DFT results

formula, symmetry, case, theory, negative of the relaxation volume of the lowest-energy Li vacancy [Å3], net magnetic moment of the cell with one Li atom removed relative to the pristine cell [μB]
Li2MgFeO4, C222_1, element: Li, r²SCAN+U, 2.8, -1